Simulation summary

CaMgPb2P4 (I-4, no. 82), superlattice with a 1 + 1 repeat | rSCAN | CBM effective mass 0.15 m_e